compound; space group; method; remark; result
Sr2MgSe3; P-3m1; MS2; -; "unit cell volume (6 atoms) 162.1 Å³; volume per atom 27.02 Å³"
Sc2GeSe4; R-3m; r2SCAN+rVV10; -; "cell volume V (hexagonal axes, Z = 3) 498.3 Å³; volume per atom 23.73 Å³"
ZrAlFe2Ir2Ga2; P-4m2; MACE-MPA-0 (machine-learned potential); -; volume of the unit cell (Z = 1) 114.9 Å³
Ga1 Zr1; P-6m2, #187; r²SCAN; -; "unit-cell volume 39.83 Å³; number of atoms in the cell 2; volume per atom 19.92 Å³"
In1 Pt2 S2 Sb1; P21, #4; r²SCAN; -; "cell volume V (12 atoms) 234.5 Å³; volume per atom 19.54 Å³"
La2 Yb1; I4/mmm, #139; r²SCAN; -; "cell volume V 221.8 Å³; number of atoms in the cell 6"
MgIr2Sn2; P-3m1; GGA-PBEsol; -; "unit cell volume 93.19 Å³; number of formula units Z 1; volume per atom 18.64 Å³"
Ca1 O6 Sr1 Ti2; Imm2, #44; HSE03+SOC; -; "unit cell volume 230.2 Å³; number of atoms in the cell 20; volume per atom 11.51 Å³"
C1b MnCoSb; -; GGA-PBE; -; "unit-cell volume 197.0 Å³; number of atoms in the cell 12"
Na2ZnTiSSe3; Cm; GGA-PBEsol; -; "unit cell volume 380.9 Å³; number of atoms in the cell 16"
InS (indium monosulfide); P63/mmc, #194; PBE+D3(BJ); -; "unit-cell volume 211.1 Å³; number of formula units Z 4; volume per atom 26.39 Å³"
Cs3PdPb4; Pmmn; r²SCAN; -; "unit cell volume 718.2 Å³; number of formula units Z 2"
Ni1 Sc1 Si2 Zr1; C2/m, #12; r²SCAN; -; "volume of the unit cell 319.6 Å³; number of atoms in the cell 20"
Ce1 Cl5 Cs1 Li1; C2/c, #15; r2SCAN+U; -; volume of the unit cell (32 atoms) 1104 Å³
Ca2CdSnCl8; P4mm; PET-MAD-S 1.6+D3(BJ) (machine-learned potential); -; "unit cell volume (Z = 1) 325.8 Å³; volume per atom 27.15 Å³"
As2 Cr1 K1 O7; C2, #5; PET-OMat-S (machine-learned potential); -; "unit cell volume 408.4 Å³; number of formula units Z 2"
SnCd4Se5; I-4; r2SCAN+SOC; -; unit-cell volume (20 atoms) 610.4 Å³
Ni3Fe3Cu2; Cmmm; HSE; -; "volume of the unit cell 190.7 Å³; number of atoms in the cell 16"
AgGaS2 (silver gallium sulfide); R3m, #160; PET-MAD-S 1.6 (machine-learned potential); -; "volume of the conventional unit cell (hexagonal axes) 228.1 Å³; number of formula units Z 3; volume per atom 19.01 Å³"
Ba1 Cu1 Sn1; P63/mmc, #194; HSEsol+SOC; -; unit-cell volume (Z = 2) 177.2 Å³
MnFe2Al; F-43m; r²SCAN; not the ground state; unit-cell volume (16 atoms) 200.9 Å³
Bi2 Cs5 Na1; P63/mmc, #194; r2SCAN+rVV10; -; "conventional cell volume 883.5 Å³; number of formula units Z 2"
Cd4 S1 Te5 Zn2; P3m1, #156; HSE; -; "volume of the unit cell (Z = 1) 378.9 Å³; volume per atom 31.57 Å³"
Ga1 In1 N2; P-4m2, #115; LDA; -; "volume of the unit cell 52.54 Å³; number of formula units Z 1"